Simulation summary

trigonal CeTh2O6 (space group P-3m1) by r²SCAN => field gradient Vzz (Ce) -2.43 ×10²¹ V/m², field gradient's asymmetry (Ce) 0.00, field gradient Vzz (Th) 1.78 ×10²¹ V/m², field gradient's asymmetry (Th) 0.00, quadrupole coupling size (Th) 134 MHz, highest NQR line (Th) 40.1 MHz
orthorhombic Ir2S3 (iridium sesquisulfide) (space group Pbcn) by revPBE => energy of formation -0.28 eV/atom; vs experiment: formation enthalpy = -56 kcal/mol (298 K)
tetragonal Si3CGe2 (space group I-4m2) by r2SCAN+rVV10+SOC => volume 17.0 Å³/atom
amorphous Nb2O5, F in an interstitial position, arithmetic mean over sites by HSE06 (remark: this method missed its lab check; a learned potential made the glass) => vertical level above valence band (charge 0 to -1) 2.85 eV, vertical level below conduction band (charge 0 to -1) 1.46 eV
tetragonal Fe2Al3 (space group I4/mmm) by r2SCAN with spin–orbit coupling => magnetic anisotropy constant 0.27 MJ/m³, magnetic anisotropy energy 0.052 meV per magnetic atom
2H-molybdenum(IV) sulfide, F atom occupying a S lattice site complexed with a P atom occupying a S lattice site by HSE06 => transition level above valence band (0/-1) 1.00 eV, transition level below conduction band (0/-1) 0.43 eV
trigonal SrMgNiF6 (space group P-31c), neutral Mg monovacancy, Mg-rich by r2SCAN+U => change of net moment -2 μB
tetragonal La2Co3CuGe4 (space group P-4m2) by r²SCAN (remark: metallic, and in good metals electrons carry most of the heat) => bulk over shear modulus 1.60, longitudinal sound speed 5.01 km/s, transverse sound speed 2.92 km/s, mean sound speed 3.24 km/s, Debye temperature 371 K, minimum lattice thermal conductivity 0.89 W/(m K)